DFT results

Formula & Symmetry & Functional & Result \\
\hline
monoclinic Ir$_{2}$PdSi$_{2}$ & C2/m & SevenNet-l3i5 (machine-learned potential) & conventional cell volume (Z = 2) 151.0 Å³; volume per atom 15.10 Å³ \\
monoclinic Mg$_{4}$S$_{2}$SeTe & Cm & DFT-r2SCAN & volume of the conventional unit cell 417.2 Å³; number of formula units Z 2; volume per atom 26.07 Å³ \\
Y₂HfTiZn₁₂ & P-6m2 & DFT-r2SCAN & unit cell volume 265.0 Å³; number of formula units Z 1 \\
monoclinic Sn$_{3}$Cd$_{2}$O$_{8}$ & C2/m & DFT-r2SCAN & unit cell volume 353.3 Å³; number of atoms in the cell 26 \\
monoclinic Ir$_{8}$SiGe$_{3}$ & Pm & DFT-HSE06 & conventional cell volume 166.5 Å³; number of formula units Z 1 \\
Ag2RuBr6 & R-3 & r2SCAN+rVV10 & unit cell volume (hexagonal axes) 701.5 Å³; number of formula units Z 3 \\
tetragonal MoMgNa$_{2}$O$_{5}$ & P4/nmm & DFT-r2SCAN & volume of the conventional unit cell (18 atoms) 241.9 Å³; volume per atom 13.44 Å³ \\
Nb3WTi2C6 & P-3m1 & DFT-HSE06 & unit cell volume 126.5 Å³; number of atoms in the cell 12 \\